DFT results

Task: estimate the PBE result for MnPtNiGa (F-43m).
Answer: total magnetic moment 4.17 μB per formula unit